Calculated properties

| Formula | Symmetry | Method | Cohesive energy with spin-orbit coupling [eV/atom] |
|---|---|---|---|
| KHfH2Cl8 | P-1, triclinic | r2SCAN+rVV10 | 3.31 |